DFT results

r²SCAN run on BaZn2Sb2 [P-3m1] finished: unit cell volume (Z = 1) = 145.4 Å³
GGA-PBEsol run on SrCu2O2 [I41/amd] finished: unit cell volume = 287.2 Å³, number of formula units Z = 4
B3LYP run on antifluorite rubidium oxide finished: unit cell volume = 324.8 Å³, number of formula units Z = 4
rVV10 run on SnSbAs2 [R3m] finished: unit cell volume (hexagonal axes) = 331.9 Å³, number of formula units Z = 3, volume per atom = 27.66 Å³
MACE-MPA-0+D3(BJ) (machine-learned potential) run on CaO3 [Aea2] finished: unit cell volume = 196.1 Å³, number of atoms in the cell = 16
r2SCAN+rVV10 run on AsAuCa [P63/mmc] finished: unit cell volume = 131.9 Å³, number of formula units Z = 2, volume per atom = 21.98 Å³
r2SCAN+U run on Ca2MoO6Sc [P21/c] finished: unit cell volume = 241.0 Å³, number of formula units Z = 2
r2SCAN+rVV10 run on Sn4AsP3 [R-3] finished: unit cell volume (hexagonal axes) = 1341 Å³, number of formula units Z = 6
GGA-PBEsol run on CGePbSn [Pmm2] (remark: doubtful: it relaxed to a cell whose proportions differ from the given one's by over 8%) finished: unit cell volume (Z = 1) = 92.74 Å³
r²SCAN run on AsIn4NP2 [P3m1] finished: unit cell volume (8 atoms) = 189.6 Å³, volume per atom = 23.71 Å³
BEEF-vdW run on PbHgTe2 [P4/mmm] finished: unit cell volume (8 atoms) = 266.6 Å³
GGA-PBE run on ordered Mg0.75Zn0.25S [Cmmm] finished: unit cell volume = 281.0 Å³, number of atoms in the cell = 16
GGA-PBEsol run on Ca2NiO6W [Fm-3m] finished: unit cell volume (40 atoms) = 462.7 Å³
GGA-PBE run on iron (Fe) [I4/mmm] finished: unit cell volume = 21.51 Å³, number of atoms in the cell = 2
r²SCAN run on NbO8Ti3 [P2/m] finished: unit cell volume = 129.1 Å³, number of atoms in the cell = 12, volume per atom = 10.76 Å³
r2SCAN+rVV10 run on CrO56S7Te16 [Pm] finished: unit cell volume = 1142 Å³, number of atoms in the cell = 80, volume per atom = 14.28 Å³